Simulation summary

LaNiRhSbP [P4/nmm, #129]; r2SCAN; nearest neighbours (Rh–P) 2.37 Å; nearest neighbours (Ni–Sb) 2.54 Å; nearest neighbours (La–P) 3.17 Å
RbNbS2 [P-6m2], on the lattice of KNbS2; GW (G0W0 from HSE06); calculated smallest direct gap 1.733 eV
SrSn₃Te₄ [P4/mmm, #123]; HSE06; calculated band gap 0.53 eV
ZrSnS2 [P63/mmc]; r2SCAN; interband ε2 (0.5 eV) 11; interband ε2 (0.75 eV) 11; interband ε2 (1 eV) 18; interband ε2 (1.25 eV) 10; interband ε2 (1.5 eV) 9.1; interband ε2 (2 eV) 7.6
δ′-Ti₂N; r2SCAN; resistivity at 300 K (a) 35 μΩ cm; resistivity at 300 K (c) 46 μΩ cm
CrRh₂Pt [I-4m2, #119]; r2SCAN; electrons per atom (filled shells, Cr 3d) 4.9; band centre from the Fermi level (filled shells, Cr 3d) -2.11 eV; electrons per atom (filled shells, Rh 4d) 8.2; band centre from the Fermi level (filled shells, Rh 4d) -2.91 eV; electrons per atom (filled shells, Pt 5d) 8.8; band centre from the Fermi level (filled shells, Pt 5d) -4.03 eV
B19 TiPd [Pmma], +2.4% biaxial strain in the (100) plane; HSE12; calculated band gap 0.00 eV
Ta₆InSb [Pm-3, #200]; r2SCAN; reflectance (450 nm) 50 %; reflectance (550 nm) 55 %; reflectance (633 nm) 57 %; reflectance (650 nm) 56 %
CeAm2O4 [Pbam]; r2SCAN+U; magnetisation 1.45 T; spin polarisation at Fermi level 100 %
SrAg₄Ga [Cmmm, #65]; r2SCAN; plasma frequency 6.26 eV; rms Fermi velocity 9.64 ×10⁵ m/s; resistivity times mean free path 12.9 ×10⁻¹⁶ Ω m²; lowest plasma frequency 4.83 eV; highest plasma frequency 7.10 eV; resistivity times mean free path along best axis 10.3 ×10⁻¹⁶ Ω m²
GdPd [Cmcm, #63]; r2SCAN; states at the Fermi level per eV per atom of its element (Gd 5d) 0.86; states at the Fermi level per eV per atom of its element (Gd 4f) 0.039; states at the Fermi level per eV per atom of its element (Pd 4d) 0.099
RhSe [R3m, #160]; r2SCAN; colour CIELAB (L*) 76; colour CIELAB (a*) 0.00; colour CIELAB (b*) -4; colour CIELAB (C*) 4